CsGa3Se5 (P2_1/c, #14)
functional: an independent-particle absorption spectrum (r2SCAN+rVV10, shifted to HSE06's gap)
photon energy at which absorption reaches 1 per μm: 3.28 eV
long-wave birefringence by independent particles: 0.076
spread of the onset of absorption between polarisations: 0.17 eV
long-wave refractive index by independent particles: 2.32
electronic permittivity by independent particles: 5.37
calculated height of the onset of absorption above the band gap: 0.26 eV

ordered ZnSnSb0.5P1.5 (C2, #5)
functional: r2SCAN with independent particles and G0W0's gap, where absorption reaches 1 per μm
photon energy at which absorption reaches 1 per μm: 1.16 eV

AgGaTe2 (I-42d, #122), gap: HSE06, wavelength: 440, thickness: 500
functional: r2SCAN with independent particles and HSE06's gap, where absorption reaches 1 per μm
photon energy at which absorption reaches 1 per μm: 1.33 eV

γ-In2Se3 (P6_1, #169)
functional: r2SCAN with independent particles and HSE06's gap, where absorption reaches 1 per μm
photon energy at which absorption reaches 1 per μm: 2.10 eV

Na4CaCd3Zr2O10 (P-1, #2), gap: HSE06, wavelength: 589, thickness: 500
functional: r2SCAN with independent particles and HSE06's gap, where absorption reaches 1 per μm
remark: by direct transitions alone, 0.50 eV above the indirect gap
photon energy at which absorption reaches 1 per μm: 4.57 eV

Ni3O4 (Cmmm, #65), gap: own, wavelength: 589, thickness: 500
functional: r2SCAN+U with independent particles and r2SCAN+U's gap, where absorption reaches 1 per μm
remark: by direct transitions alone, 0.49 eV above the indirect gap
photon energy at which absorption reaches 1 per μm: 1.69 eV

Ba2MgGe2O7 (P-421m), gap: HSE06, wavelength: 589, thickness: 500
functional: r2SCAN with independent particles and HSE06's gap, where absorption reaches 1 per μm
remark: by direct transitions alone, 0.19 eV above the indirect gap
photon energy at which absorption reaches 1 per μm: 5.72 eV